DFT results

Cs2HgO2 (I4/mmm), at 300 K / r²SCAN+rVV10 / 50% thermal conductivity accumulation frequency 35 cm⁻¹ / 90% thermal conductivity accumulation frequency 80 cm⁻¹